Simulation summary

crystal & space group & method & result \\
\hline
MgCu₂Sn & P6₃/mmc, hexagonal & r²SCAN & volume of the unit cell (Z = 2) 130.2 Å³ \\
Tl₂IBr & Fm-3m, cubic & r²SCAN+rVV10 & unit cell volume (16 atoms) 540.3 Å³; volume per atom 33.77 Å³ \\
LaNiPtGa₂ & P4/nmm, tetragonal & r²SCAN & volume of the unit cell (Z = 2) 181.4 Å³ \\
Y5AuTe4 & I4/m & GGA-PBEsol & conventional cell volume 552.3 Å³; number of formula units Z 2 \\
CuBiS2 & P4/mmm & PET-OMat-S (machine-learned potential) & conventional cell volume 84.02 Å³; number of atoms in the cell 4; volume per atom 21.01 Å³ \\
ScPS₄ (scandium thiophosphate) & I-4, tetragonal & PET-OMAD-S (machine-learned potential) & cell volume 265.8 Å³; number of atoms in the cell 12 \\
NdCuGa₃ & I4mm, tetragonal & r²SCAN & unit cell volume 183.7 Å³; number of atoms in the cell 10 \\
InScAl₄N₆ & P3m1, trigonal & GGA-PBEsol & cell volume (12 atoms) 142.4 Å³; volume per atom 11.87 Å³ \\
DyGa₂ & P6/mmm, hexagonal & r²SCAN & cell volume 61.89 Å³; number of atoms in the cell 3 \\
ScSiTe₃ & P-31m, trigonal & PET-OMat-S+D3(BJ) (machine-learned potential) & unit cell volume (Z = 2) 287.7 Å³ \\
Mg₆P₃BrCl₂ & R32, rhombohedral & GGA-PBE & unit cell volume (hexagonal axes) 883.3 Å³; number of formula units Z 3 \\
A15 tungsten & - & GFN1-xTB (tight binding) & unit cell volume 141.7 Å³; number of atoms in the cell 8 \\
SrPbHf₂S₆ & Imm2, orthorhombic & r²SCAN & unit-cell volume 472.0 Å³; number of formula units Z 2; volume per atom 23.60 Å³ \\
hexagonal diamond tin & - & vdW-DF2 & unit cell volume (4 atoms) 161.6 Å³ \\
SnSiO₄ & Cmmm, orthorhombic & rev-vdW-DF2 & volume of the conventional unit cell (12 atoms) 122.2 Å³ \\
VMoIrRh & Pmmm, orthorhombic & DFT-LDA & cell volume 54.60 Å³; number of formula units Z 1 \\
Ge2C & I-4m2 & vdW-DF-cx & volume of the conventional unit cell (12 atoms) 186.6 Å³ \\
Cd₅O₄(OH)₂ & P-3m1, trigonal & r²SCAN+D4 & volume of the unit cell 153.5 Å³; number of formula units Z 1 \\
RhNiCu & P4mm, tetragonal & BEEF-vdW & unit-cell volume (6 atoms) 76.43 Å³; volume per atom 12.74 Å³ \\
SiI₄ (silicon tetraiodide) & Pa-3, cubic & GGA-PBEsol & unit cell volume 1697 Å³; number of atoms in the cell 40 \\
CaCoAs₂O₇ & P2₁/c, monoclinic & r²SCAN+U & unit-cell volume 576.4 Å³; number of formula units Z 4 \\
BaNiSi & Cmce, orthorhombic & r²SCAN & conventional cell volume (Z = 8) 583.3 Å³ \\
Sr₂GaGeN & P2₁/m, monoclinic & r²SCAN & volume of the conventional unit cell (10 atoms) 233.7 Å³; volume per atom 23.37 Å³ \\
TaIrSi & F-43m, cubic & r²SCAN & conventional cell volume 207.2 Å³; number of atoms in the cell 12; volume per atom 17.27 Å³ \\
CdSnAsP & I2₁2₁2₁, orthorhombic & r²SCAN+rVV10 & unit cell volume (Z = 4) 424.6 Å³ \\
Sr₂LaAl₉ & R-3m, rhombohedral & r²SCAN & cell volume V (hexagonal axes, 36 atoms) 777.5 Å³ \\
RhAgCuAl₅ & P3m1, trigonal & GGA-PBEsol & unit cell volume 123.3 Å³; number of formula units Z 1 \\
Li6Al & R-3m & r²SCAN & unit cell volume (hexagonal axes, 21 atoms) 386.8 Å³ \\
FeCrO₂(OH)₂ & Pm, monoclinic & r²SCAN+rVV10 & volume of the conventional unit cell (Z = 1) 64.00 Å³; volume per atom 8.000 Å³ \\
TaMo₆Cr & Cmmm, orthorhombic & HSE & unit cell volume 243.6 Å³; number of formula units Z 2 \\
In₂AlAs₂Sb & Imm2, orthorhombic & PET-OMat-S (machine-learned potential) & unit cell volume 356.2 Å³; number of atoms in the cell 12 \\
RuRh3Ga4 & P4/mmm & HSE & volume of the unit cell 107.5 Å³; number of atoms in the cell 8; volume per atom 13.44 Å³ \\